Q: What does HSEsol give for HgTeO4 [P2/c]?
A: The theoretical band-gap energy is 2.63 eV.

Q: What does HSE06 hybrid DFT give for Pt2SSe [P-4m2] (-2% uniaxial strain along [110]) (remark: doubtful: the k-points may have missed a band edge, or a crossing of bands)?
A: The theoretical band-gap energy is 1.45 eV.

Task: estimate the HSE06 hybrid DFT result for FrKSe5 [Cm].
Answer: theoretical band-gap energy 1.75 eV

Task: estimate the DFT-LDA result for Cu3AgZn2Si2Te8 [C2] (+1% biaxial strain in the (010) plane) (remark: doubtful: the gap is so narrow that the bands may be crossed or inverted).
Answer: theoretical band-gap energy 0.02 eV

Task: estimate the HSE06+D3 result for SrPo [Fm-3m].
Answer: theoretical band-gap energy 2.08 eV

Q: What does r2SCAN meta-GGA give for Ba3ScIr2O9 [P-3m1]?
A: The theoretical band-gap energy is 0.00 eV.

Task: estimate the HSE06 hybrid DFT result for Mg<sub>3</sub>SnCl<sub>8</sub> [No. 166].
Answer: theoretical band-gap energy 3.98 eV

Q: What does DD-RSH-CAM give for K<sub>2</sub>RbBiF<sub>6</sub> [No. 146] (biaxially strained by +3% in the (11-20) plane, cell otherwise fixed)?
A: The theoretical band-gap energy is 9.47 eV.

Task: estimate the HSE06 hybrid DFT result for Ag<sub>2</sub>ZrF<sub>6</sub> [No. 14].
Answer: theoretical band-gap energy 4.49 eV

Q: What does r²SCAN+U give for SrAgCoF<sub>6</sub> [No. 102]?
A: The theoretical band-gap energy is 0.92 eV.

Task: estimate the HSE06 hybrid DFT result for Cs<sub>2</sub>GaCrF<sub>6</sub> [No. 225].
Answer: theoretical band-gap energy 5.07 eV

Task: estimate the DSH result for LiLa2AgO2S2 [P-4m2].
Answer: theoretical band-gap energy 3.85 eV

Q: What does HSE06 hybrid DFT give for a random alloy of Bi2Fe3AlO9 [Pbam]?
A: The theoretical band-gap energy is 3.58 eV.

Q: What does HSE06 hybrid DFT give for the (100) LaRhNiAl<sub>2</sub> surface [No. 129] (6.4 Å thick)?
A: The theoretical band-gap energy is 0.00 eV.

Task: estimate the HSE06 hybrid DFT result for Lu<sub>2</sub>MnTiO<sub>6</sub> [No. 14].
Answer: theoretical band-gap energy 3.30 eV

Q: What does r2SCAN meta-GGA give for Mg<sub>2</sub>Hg<sub>2</sub>Se<sub>3</sub>Te [No. 160]?
A: The theoretical band-gap energy is 0.39 eV.

Q: What does HSE06 hybrid DFT give for La<sub>2</sub>FeC [No. 71]?
A: The theoretical band-gap energy is 0.00 eV.

Task: estimate the HSE06 hybrid DFT result for CsYbCl<sub>3</sub> [No. 221].
Answer: theoretical band-gap energy 3.10 eV

Task: estimate the HSE06+D3(BJ) result for HRhS<sub>2</sub> [No. 31].
Answer: theoretical band-gap energy 1.41 eV

Q: What does HSE06 hybrid DFT give for Cs<sub>3</sub>Rb<sub>2</sub>OsO<sub>6</sub> [No. 12]?
A: The theoretical band-gap energy is 1.30 eV.

Q: What does HSE06 hybrid DFT give for Co<sub>2</sub>Te<sub>3</sub>O<sub>8</sub> [No. 15]?
A: The theoretical band-gap energy is 4.04 eV.

Task: estimate the HSE06 hybrid DFT result for Ba<sub>2</sub>La<sub>4</sub>Ti<sub>5</sub>O<sub>18</sub> [No. 160].
Answer: theoretical band-gap energy 3.92 eV

Task: estimate the r2SCAN meta-GGA result for BaLa5Ir3 [P3m1].
Answer: theoretical band-gap energy 0.00 eV

Task: estimate the GGA-PBEsol result for Mn<sub>8</sub>FeCoGa<sub>2</sub> [No. 2] (remark: doubtful).
Answer: theoretical band-gap energy 0.00 eV

Task: estimate the r2SCAN meta-GGA result for HfZn<sub>2</sub>Sn [No. 123].
Answer: theoretical band-gap energy 0.00 eV

Task: estimate the r2SCAN meta-GGA result for TiPtCu<sub>2</sub> [No. 119].
Answer: theoretical band-gap energy 0.00 eV

Task: estimate the r2SCAN meta-GGA result for Cd<sub>2</sub>Mg<sub>4</sub>S<sub>5</sub>Se [No. 156].
Answer: theoretical band-gap energy 1.79 eV

Task: estimate the r2SCAN meta-GGA result for W<sub>2</sub>Ru<sub>3</sub>Ir<sub>3</sub> [No. 6].
Answer: theoretical band-gap energy 0.00 eV

Task: estimate the r2SCAN meta-GGA result for the (001) surface of Pd3AsSe [C2/m] (12.8 Å film).
Answer: theoretical band-gap energy 0.00 eV

Q: What does GW (G0W0 from HSE06) give for HfSn<sub>2</sub>PtS<sub>8</sub> [No. 156] ((0001) plane strained biaxially by +3.6%)?
A: The theoretical band-gap energy is 1.48 eV.

Task: estimate the WC result for CdPb<sub>3</sub>S<sub>3</sub>Se [No. 160].
Answer: theoretical band-gap energy 0.54 eV

Q: What does HSE06 hybrid DFT give for Zr<sub>2</sub>Ni<sub>12</sub>Si<sub>7</sub> [No. 147] ((11-20) plane strained biaxially by -1.2%)?
A: The theoretical band-gap energy is 0.00 eV.